Simulation summary

DFT (r2SCAN) predicts that ordered AlP$_{0.25}$Sb$_{0.75}$ in R3m, rhombohedral has a unit cell volume (hexagonal axes, 24 atoms) of 651.5 Å³ and a volume per atom of 27.14 Å³. PET-OMAD-S (machine-learned potential) predicts that SrCa$_3$F$_8$ (strontium calcium fluoride) in Pm$\bar{3}$m, cubic has a unit cell volume of 166.9 Å³ and a number of formula units Z of 1. SevenNet-l3i5+D3(BJ) (machine-learned potential) predicts that YAlN$_2$ (yttrium aluminum nitride) in P$\bar{6}$m2, hexagonal has a unit cell volume of 55.63 Å³, a number of atoms in the cell of 4 and a volume per atom of 13.91 Å³. DFT-PBEsol predicts that Y$_2$AlBN$_4$ in Pm, monoclinic has a unit cell volume (Z = 1) of 88.86 Å³. PBEsol+D3 predicts that BN (boron nitride) in F$\bar{4}$3m, cubic has a unit cell volume (Z = 4) of 46.94 Å³. DFT (LDA) predicts that InS in C2/m has a unit cell volume of 177.2 Å³ and a number of formula units Z of 4. DFT (r2SCAN) predicts that Mg$_4$Pd$_5$Sb$_4$ (magnesium palladium antimonide) in R3m, rhombohedral has a unit cell volume (hexagonal axes, Z = 3) of 767.1 Å³ and a volume per atom of 19.67 Å³. DFT (LDA) predicts that PH$_4$Br (phosphonium bromide) in P4/nmm, tetragonal has a unit cell volume (12 atoms) of 138.1 Å³. PET-OMAD-S (machine-learned potential) predicts that intermetallic CaCdLi$_{10}$ in P6/mmm, hexagonal has a unit cell volume of 259.4 Å³ and a number of formula units Z of 1. DFT (r2SCAN) predicts that Cu$_2$C$_2$N$_2$SeS in P3m1, trigonal has a unit cell volume (16 atoms) of 292.3 Å³. DFT (r2SCAN) predicts that K$_3$Tl$_3$H$_4$F$_2$ in C2, monoclinic has a unit cell volume (Z = 2) of 518.3 Å³. DFT (r2SCAN) gives Cu$_3$BS$_4$ in I$\bar{4}$2m, tetragonal a unit cell volume of 250.8 Å³, a number of atoms in the cell of 16 and a volume per atom of 15.68 Å³. r2SCAN0 gives LaCuCdAs$_2$ (lanthanum copper cadmium arsenide) in P3m1, trigonal a unit cell volume of 115.5 Å³, a number of atoms in the cell of 5 and a volume per atom of 23.11 Å³. r2SCAN+rVV10 predicts that Cd$_2$Zn$_2$TeSe$_3$ in C2, monoclinic has a unit cell volume of 425.8 Å³, a number of atoms in the cell of 16 and a volume per atom of 26.61 Å³. PET-OMAD-S+D3(BJ) (machine-learned potential) predicts that Li2InGaSe2Te2 in C2 has a unit cell volume of 416.7 Å³ and a number of formula units Z of 2. rigid-ion Morse (force field) predicts that TiSiO$_4$ (titanium orthosilicate) in Pmma, orthorhombic has a unit cell volume of 239.8 Å³, a number of atoms in the cell of 12 and a volume per atom of 19.98 Å³.